Computed values

With r2SCAN+rVV10, we obtain for Cs3Ca2US6 in C2/m a mean Bader basin volume (Cs) of 35.5 Å³, a mean Bader basin volume (Ca) of 13.7 Å³, a mean Bader basin volume (U) of 18.5 Å³ and a mean Bader basin volume (S) of 32.9 Å³.

With r2SCAN, we obtain for tetragonal Sr2CuO2F2 in I4/mmm a rms displacement along one axis at 0 K (Sr) of 0.038 Å, a rms displacement along one axis at 0 K (Cu) of 0.039 Å, a rms displacement along one axis at 0 K (O) of 0.059 Å and a rms displacement along one axis at 0 K (F) of 0.061 Å.

With r2SCAN, we obtain for orthorhombic EuNbO3 a wavelength (dip in reflectance) of 460 nm and a reflectance (dip in reflectance) of 4 %.

Calculations on neutral gold on the nickel site in tetragonal NiAu2Zn in P4/mmm (32-atom supercell) with r2SCAN yield a mean outward shift of the defect site's first shell of neighbours of 0.067 Å and a largest shift of a host atom of 0.079 Å.

With r2SCAN+rVV10 shifted to the HSE06 gap, we obtain for tetragonal Tl2SeBr2Cl4 in I4/m a refractive index at long wavelengths of 2.41, an electronic permittivity of 5.81, a refractive index at 589 nm of 2.62, a birefringence at long wavelengths of 0.157, a birefringence at 589 nm of 0.278 and a Abbe number of 7.3.

Calculations on tetragonal BaCdBi2 in I4/mmm with r2SCAN+rVV10 yield a nearest neighbours (Cd–Bi) of 3.02 Å, a nearest neighbours (Bi–Bi) of 3.32 Å and a nearest neighbours (Ba–Bi) of 3.59 Å.

With PET-OMat-S (machine-learned potential), we obtain for orthorhombic BiMoN3 in Cmcm a lowest optical phonon at the zone centre (negative if imaginary) of 32.39 cm⁻¹.

Calculations on tetragonal Ca2AgZn4Si3 in P-4m2 with r2SCAN yield a unscreened plasma energy of free electrons of 4.47 eV, a least unscreened plasma energy over polarisations of 2.60 eV, a lowest plasmon of 13.72 eV, a sunlight absorbed by an opaque piece of 47 %, a daylight through a 10 nm film of 26 % and a width of hyperbolic range of 0.30 eV.